Calculated properties

C16H20MnN10O4S2 (space group P-1) by r2SCAN+rVV10 -> saturation magnetization 0.11 T
ZnSrSb2 (space group Pnma), (100) face, outermost layer a half-occupied layer of Sr, subsurface Sb by r2SCAN+rVV10 -> electron work function 2.5 eV
B2 TcV by r2SCAN -> CIELAB lightness L* 81, a* coordinate in CIELAB color space -2, b* coordinate in CIELAB colour space 0.00, C* 2
Fm-3m SrCl2 (111)/Fddd RuGa2 (010) interface by r2SCAN+rVV10 with HSE06 band edges -> valence band offset ΔEv (positive if lower in the substrate) -4.20 eV, conduction band offset ΔEc (positive if lower in the substrate) 1.86 eV
V4Rh4Ir5 (space group I4/m) by r2SCAN -> electron occupation of the 3d subshell per vanadium atom 3.8, V 3d-band center vs. EF (occupied states) -2.47 eV, electron occupation of the 4d subshell per rhodium atom 8.2, Rh 4d-band center vs. EF (occupied states) -3.10 eV, electron occupation of the 5d subshell per iridium atom 7.9, Ir 5d-band center vs. EF (occupied states) -3.74 eV
TlK2CsI4 (space group P2/m) by HSE06 -> computed energy band gap 4.2 eV
Al2Ga3As5 (space group I-4m2), -1% isotropic strain within the (001) plane by PET-MAD-S 1.6 (machine-learned potential) -> energy difference ΔE with respect to the unstrained lattice 1.529 meV per atom, average in-plane stress (tensile positive) -1.082 GPa
amorphous In36Al27Si23Sn14 oxide by r2SCAN with HSE06's shift (remark: a learned potential made the glass) -> computed optical band gap Eg from the Tauc plot 3.370 eV, RI at 633 nm 1.809
Pd2SrBaP2 (space group P-3m1) by r2SCAN -> formation energy per atom -1.1 eV atom⁻¹
ZnCu2GeSe2S2 (space group Fmm2), conduction electrons by r2SCAN + spin-orbit coupling (remark: The undoped crystal's own electrons and holes change the coefficient by 10 μV/K or more up to 10¹⁸ per cm³ at 600 K and up to 10¹⁹ at 900 K, and the second set's often at heavier doping and lower temperature too. Those values hang on the gap, and on giving electrons and holes the same relaxation time. r2SCAN usually makes a gap too narrow. HSE06 gives these bands a gap of 1.13 eV) -> largest ratio of power factor to scattering time at room temperature 3.7 ×10¹⁰ W/(m K² s), largest ratio of power factor to scattering time at 600 K 13 ×10¹⁰ W/(m K² s), largest ratio of power factor to scattering time at 900 K 24 ×10¹⁰ W/(m K² s)
amorphous BC:H (28 at.% B, 65 at.% C and 7 at.% H, ρ = 3.063 g/cm³) by r2SCAN+rVV10 (remark: a learned potential made the glass; the glass is under strong stress; this method failed its lab check; its conductivities tend to be low) -> Allen-Feldman thermal conductivity at 100 K 0.431 W/(m·K), Allen-Feldman thermal conductivity at 150 K 0.849 W/(m·K), Allen-Feldman thermal conductivity at 200 K 1.29 W/(m·K), Allen-Feldman thermal conductivity at 250 K 1.70 W/(m·K), Allen-Feldman thermal conductivity at 400 K 2.58 W/(m·K), Allen-Feldman thermal conductivity at 500 K 2.93 W/(m·K)
CdPb2O2Cl2 (space group C2/m) by r2SCAN+rVV10 -> E_above_hull 0.0 meV per atom, cohesive energy of the solid 3.70 eV atom⁻¹, density 6.99 g/cm^3, heat of formation with spin-orbit effects included -1.357 eV atom⁻¹
P42/nmc HfO2 (101)/P-3m1 Hf2N2S (0001) stack by r2SCAN+rVV10 -> W_sep 2.94 J m⁻², shortest distance across the interface 2.05 Å, interfacial dipole 0.18 eV
Mg14MnBi (space group P-6m2) by r2SCAN -> elastic modulus c11 71.5 GPa, elastic modulus c12 32.7 GPa, elastic modulus c13 21.4 GPa, elastic modulus c33 78.2 GPa, elastic modulus c44 17.1 GPa
CdK3F6 (space group P-1) by r2SCAN -> net spin moment 0.1 μB/atom
Ir3RuNi (space group P21/m) by r2SCAN -> ρλ product along the least favorable axis 11.9 ×10⁻¹⁶ Ω m², spin polarization P of the electric current -16 %